HfTiCu in #123 / PET-MAD-S 1.6 (machine-learned potential) / volume of the conventional unit cell (Z = 2): 101.1 Å³ / volume per atom: 16.85 Å³
WIrNiSi₃ in #25 / HISS / volume of the conventional unit cell: 89.13 Å³ / number of atoms in the cell: 6 / volume per atom: 14.85 Å³